Q: What does DFT (PBEsol) give for Cu$_3$Ag$_4$Pt (space group Pmmm)?
A: The unit cell volume is 116.3 Å³ and the number of atoms in the cell is 8.

Task: estimate the DFT (PBEsol) result for W (wolfram) (space group Ibam).
Answer: cell volume V 192.8 Å³, number of atoms in the cell 12 and volume per atom 16.06 Å³

Task: estimate the OFR2 result for RuIrSr$_4$ (space group P4/mmm).
Answer: volume of the unit cell 184.9 Å³ and number of formula units Z 1

Task: estimate the r2SCAN meta-GGA result for Au$_2$LaSi (space group Cmcm).
Answer: cell volume V (Z = 4) 334.7 Å³

Q: What does r2SCAN+SOC give for Ni3In2Ag (space group P6/mmm)?
A: The volume of the unit cell (6 atoms) is 100.1 Å³ and the volume per atom is 16.68 Å³.

Q: What does DFT (PBEsol) give for TiFeTe (space group F-43m)?
A: The conventional cell volume is 196.1 Å³ and the number of formula units Z is 4.

Task: estimate the revPBE result for Cd$_3$MgSe$_4$ (space group P3m1).
Answer: volume of the conventional unit cell 244.2 Å³, number of formula units Z 1 and volume per atom 30.52 Å³

Q: What does MEAM (force field) give for Al$_3$Pt$_2$ (space group P$\bar{3}$m1)?
A: The volume of the unit cell (5 atoms) is 81.16 Å³ and the volume per atom is 16.23 Å³.

Task: estimate the PET-OMat-S (machine-learned potential) result for L10 FeNi (space group P4/mmm).
Answer: unit cell volume (Z = 1) 22.39 Å³

Q: What does r2SCAN meta-GGA give for Ca$_3$Cu$_3$As$_4$O$_{16}$ (space group P2$_1$/c)?
A: The conventional cell volume (Z = 2) is 686.4 Å³.

Q: What does MS1 give for NaLiPd3O4 (space group Imm2)?
A: The unit cell volume is 218.6 Å³ and the number of formula units Z is 2.

Q: What does MACE-MPA-0 (machine-learned potential) give for hexagonal LaRbS2 (space group P6_3/mmc, No. 194)?
A: The volume of the unit cell is 251.0 Å³ and the number of formula units Z is 2.

Task: estimate the r2SCAN+U+rVV10 result for CrScBr$_6$ (space group P$\bar{3}$1c).
Answer: unit cell volume 455.7 Å³ and number of formula units Z 2

Task: estimate the DFT (PBEsol) result for rock-salt zirconium(III) nitride (space group Fm$\bar{3}$m).
Answer: unit-cell volume (Z = 4) 94.47 Å³

Task: estimate the HSEsol+SOC result for ZnSc$_2$Mg (space group P4mm).
Answer: unit cell volume (4 atoms) 83.18 Å³

Q: What does r2SCAN+U give for Cu$_2$GdNaF$_8$ (space group I422)?
A: The volume of the conventional unit cell is 300.2 Å³ and the number of atoms in the cell is 24.

Q: What does r2SCAN+D4 give for VLaON$_2$ (space group Pc)?
A: The unit cell volume is 120.1 Å³ and the number of atoms in the cell is 10.

Task: estimate the HSEsol result for SnInCl$_3$ (space group Pna2$_1$).
Answer: unit cell volume (20 atoms) 642.0 Å³

Q: What does DFT (PBEsol) give for Sn$_{11}$Ga (space group Cm)?
A: The unit cell volume (24 atoms) is 626.9 Å³.

Q: What does r2SCAN meta-GGA give for Cd$_3$Mg$_2$STe$_4$ (space group Cm)?
A: The volume of the conventional unit cell is 643.9 Å³ and the number of formula units Z is 2.

Q: What does DFT (PBE) give for BeB$_5$P$_3$ (space group R3m)?
A: The cell volume (hexagonal axes) is 277.8 Å³ and the number of atoms in the cell is 27.

Q: What does DFT (PBEsol) give for ZnSe (zinc monoselenide) (space group R3m)?
A: The volume of the conventional unit cell (hexagonal axes, 36 atoms) is 804.7 Å³.

Q: What does HSE06 hybrid DFT give for RuRh2In2Ga (space group I4/mmm)?
A: The unit cell volume (24 atoms) is 369.1 Å³ and the volume per atom is 15.38 Å³.

Task: estimate the SevenNet-l3i5 (machine-learned potential) result for IrF4 (space group Fdd2).
Answer: cell volume 545.6 Å³ and number of formula units Z 8

Task: estimate the r2SCAN meta-GGA result for Ga$_2$CaGe$_2$ (space group I4/mmm).
Answer: cell volume V (10 atoms) 212.2 Å³

Q: What does PET-OMat-S (machine-learned potential) give for Cd2InAl3O8 (space group R-3m)?
A: The unit cell volume (hexagonal axes) is 489.5 Å³ and the number of formula units Z is 3.

Task: estimate the DFT (PBEsol) result for PuSe (space group Fm-3m).
Answer: conventional cell volume 192.5 Å³, number of formula units Z 4 and volume per atom 24.06 Å³

Q: What does r2SCAN meta-GGA give for CuLiGe (space group Pnma)?
A: The unit-cell volume (12 atoms) is 179.3 Å³ and the volume per atom is 14.94 Å³.

Task: estimate the DFT (PBEsol) result for orthorhombic dinickel germanide.
Answer: unit cell volume 137.5 Å³, number of formula units Z 4 and volume per atom 11.46 Å³

Q: What does r2SCAN meta-GGA give for InAgIrZr (space group F$\bar{4}$3m)?
A: The unit cell volume (16 atoms) is 290.6 Å³.

Q: What does PET-OMat-S (machine-learned potential) give for Ba2ZrTiO6 (space group Pmm2)?
A: The unit cell volume (10 atoms) is 143.7 Å³.

Task: estimate the r2SCAN meta-GGA result for SnCu$_3$S$_5$ (space group R3m).
Answer: volume of the conventional unit cell (hexagonal axes, Z = 3) 507.6 Å³